GGA-PBEsol predicts that PtPd3Ge2 (P-6m2) has a volume of the conventional unit cell of 88.64 Å³, a number of atoms in the cell of 6 and a volume per atom of 14.77 Å³. HSEsol gives MgSiSb2 (I-42d) a volume of the conventional unit cell (16 atoms) of 470.4 Å³ and a volume per atom of 29.40 Å³. r²SCAN gives WMo2Ru5 (Fmm2) a volume of the conventional unit cell (Z = 4) of 458.2 Å³. r²SCAN+rVV10 predicts that α-cesium molybdate has a volume of the conventional unit cell of 624.7 Å³ and a number of formula units Z of 4. GGA-PBE predicts that Ge3N4 (I-43d) has a volume of the conventional unit cell (Z = 4) of 324.8 Å³. r²SCAN gives PdAgAl2 (P4/mmm) a volume of the conventional unit cell of 60.04 Å³, a number of formula units Z of 1 and a volume per atom of 15.01 Å³. rVV10 predicts that C15H7Cl2N4O2 (P2_1/c) has a volume of the conventional unit cell (120 atoms) of 1358 Å³. rVV10 predicts that LuHCl (R-3m) has a volume of the conventional unit cell (hexagonal axes) of 309.7 Å³ and a number of formula units Z of 6. GGA-PBEsol gives La2Se (Cmc2_1) a volume of the conventional unit cell (12 atoms) of 396.7 Å³. r²SCAN predicts that Zn2GePbP4 (I-4) has a volume of the conventional unit cell of 348.8 Å³ and a number of formula units Z of 2. r²SCAN+rVV10 predicts that FrPbI3 (Cmcm) has a volume of the conventional unit cell (Z = 4) of 916.2 Å³. LDA gives GaB4As4Sb (Imm2) a volume of the conventional unit cell (Z = 2) of 313.6 Å³ and a volume per atom of 15.68 Å³. r²SCAN predicts that MgClF (magnesium chloride fluoride) (P4/nmm) has a volume of the conventional unit cell (Z = 2) of 92.52 Å³ and a volume per atom of 15.42 Å³. r²SCAN gives Tb16WP15 (Im-3m) a volume of the conventional unit cell (Z = 2) of 1491 Å³. r²SCAN gives CaLa12Ni6 (Im-3) a volume of the conventional unit cell of 1126 Å³, a number of atoms in the cell of 38 and a volume per atom of 29.64 Å³. rVV10 gives t-hafnium oxide a volume of the conventional unit cell of 68.38 Å³ and a number of formula units Z of 2. GGA-PBEsol predicts that NiAuIn2 (P-3m1) has a volume of the conventional unit cell of 77.23 Å³, a number of formula units Z of 1 and a volume per atom of 19.31 Å³. MACE-MPA-0 (machine-learned potential) gives Rh4Ni (I4/m) a volume of the conventional unit cell (10 atoms) of 136.5 Å³ and a volume per atom of 13.65 Å³. SevenNet-l3i5 (machine-learned potential) predicts that ScTaO4 (scandium tantalate) (Pmn2_1) has a volume of the conventional unit cell of 238.9 Å³, a number of formula units Z of 2 and a volume per atom of 19.91 Å³. r²SCAN gives La2AlGe2 (C2/m) a volume of the conventional unit cell (20 atoms) of 509.2 Å³. GGA-PBE predicts that K2Cu2TiS4 (P4_2/nnm) has a volume of the conventional unit cell of 405.5 Å³ and a number of formula units Z of 2. r²SCAN predicts that Zr6Si (Pbcm) has a volume of the conventional unit cell of 613.5 Å³ and a number of formula units Z of 4. GGA-PBEsol predicts that HfTiZnIn (P4mm) has a volume of the conventional unit cell (4 atoms) of 71.41 Å³. revTPSS gives SnGe (P63mc) a volume of the conventional unit cell (4 atoms) of 115.5 Å³.